Simulation summary

formula	space group	theory	result
Sc4Pt3Zn	P4/mmm	r2SCAN meta-GGA	unit cell volume 143.1 Å³; number of atoms in the cell 8
cubic Li₃PS₄	P-43m	HSE06 hybrid DFT	unit cell volume 156.5 Å³; number of atoms in the cell 8
MoO3	P63	r2SCAN+U	unit cell volume 359.0 Å³; number of atoms in the cell 24; volume per atom 14.96 Å³
chalcopyrite ZnGeAs2	I-42d	HSE06 hybrid DFT	unit cell volume 363.4 Å³; number of formula units Z 4
trigonal TiMoC	P31m	PET-MAD-S 1.6 (machine-learned potential)	unit cell volume 113.8 Å³; number of formula units Z 3; volume per atom 12.65 Å³
orthorhombic MgZn₂SSe₂	Imm2	DFT (PBEsol)	unit cell volume (Z = 2) 269.1 Å³
tetragonal MnAu₅Sb	P4/mmm	r2SCAN meta-GGA	unit cell volume (7 atoms) 136.6 Å³
monoclinic Ca₃Zn₂As₄	C2/m	PET-OMat-S (machine-learned potential)	unit cell volume 408.1 Å³; number of formula units Z 2
rhombohedral Bi₄TeS₂	R-3m	r2SCAN+rVV10	unit cell volume (hexagonal axes) 636.7 Å³; number of atoms in the cell 21
cubic TiPtSi	F-43m	DFT (PBEsol)	unit cell volume 199.3 Å³; number of formula units Z 4
hexagonal Fe₂CoPt	P-6m2	DFT (PBEsol)	unit cell volume (4 atoms) 49.38 Å³
monoclinic ScHf₃N₅	P2₁/m	r2SCAN meta-GGA	unit cell volume (Z = 4) 422.6 Å³
Ag5IO6	R-3c	LAK	unit cell volume (hexagonal axes, 72 atoms) 1037 Å³
Fr2AsOCl3F2	Cm	r2SCAN meta-GGA	unit cell volume 500.7 Å³; number of formula units Z 2
cubic MnIrCuGa	F-43m	r2SCAN meta-GGA	unit cell volume (16 atoms) 214.7 Å³
monoclinic Li₂AgF₃	C2/m	WC	unit cell volume (Z = 4) 256.1 Å³
monoclinic Pd₃PtB₂	Pm	r2SCAN meta-GGA	unit cell volume (Z = 1) 76.92 Å³
fergusonite LuNbO4	C2/c	r2SCAN meta-GGA	unit cell volume 285.9 Å³; number of formula units Z 4
monoclinic Ag₅In₄Sn	Cm	PET-MAD-S 1.6 (machine-learned potential)	unit cell volume 428.4 Å³; number of atoms in the cell 20
orthorhombic YLu₂Au₅	Amm2	DFT (PBEsol)	unit cell volume 332.8 Å³; number of formula units Z 2
Hg2Co2OF6	I41/amd	PBE+U	unit cell volume (44 atoms) 596.6 Å³; volume per atom 13.56 Å³
cubic CaCu₃Co₄O₁₂	Im-3	r2SCAN meta-GGA	unit cell volume (40 atoms) 352.0 Å³; volume per atom 8.800 Å³
orthorhombic Mo₂IrNi	Pmm2	HSE06 hybrid DFT	unit cell volume (4 atoms) 54.94 Å³
CuAl2PN4	I-42m	r2SCAN meta-GGA	unit cell volume (16 atoms) 159.2 Å³
TiCu4	Pnma	DFT (PBEsol)	unit cell volume 243.2 Å³; number of formula units Z 4; volume per atom 12.16 Å³
monoclinic SnO₂	C2/m	HSE06 hybrid DFT	unit cell volume 251.9 Å³; number of atoms in the cell 18; volume per atom 14.00 Å³
Cs2RbAg3P2	R-3m	r2SCAN+rVV10	unit cell volume (hexagonal axes, 24 atoms) 725.0 Å³
triclinic Cs₂Li₂SeS	P-1	r2SCAN meta-GGA	unit cell volume 446.0 Å³; number of atoms in the cell 12
orthorhombic RbTaSe₃	Cmc2₁	r2SCAN+rVV10	unit cell volume 567.4 Å³; number of formula units Z 4; volume per atom 28.37 Å³
tetragonal VCo₃Al₂	P4/mmm	r2SCAN meta-GGA	unit cell volume 69.76 Å³; number of formula units Z 1
orthorhombic GdPdZn₂Al	Imm2	r2SCAN meta-GGA	unit cell volume (10 atoms) 184.3 Å³; volume per atom 18.43 Å³
tetragonal TiRu₂Al	P4/mmm	DFT (PBEsol)	unit cell volume 54.51 Å³; number of atoms in the cell 4